Simulation summary

According to r2SCAN+U+rVV10, Cs<sub>4</sub>MnBr<sub>6</sub> in R-3c has a principal EFG component V<sub>zz</sub> at the Mn site of -0.03 ×10²¹ V/m², a η of the EFG at Mn of 0.00, a magnitude of the Mn quadrupole coupling constant of 0.238 MHz, a highest Mn NQR frequency of 0.071 MHz, a principal EFG component V<sub>zz</sub> at the Br site of 11.8 ×10²¹ V/m² and a η of the EFG at Br of 0.18.
According to r2SCAN+rVV10, KCuMgSe<sub>2</sub> in P2/c has a per-atom electron population of the occupied K(3p) states of 6.0, a K 3p-band center vs. VBM (occupied states) of -13.86 eV, a per-atom electron population of the occupied Cu(3d) states of 9.8, a Cu 3d-band center vs. VBM (occupied states) of -1.36 eV, a per-atom electron population of the occupied Se(4p) states of 5.2 and a Se 4p-band center vs. VBM (occupied states) of -2.28 eV.